Computed values

* Na2LiAg3C6 in R32, rhombohedral: HSE06 hybrid DFT unit cell volume (hexagonal axes, 36 atoms) 737.0 Å³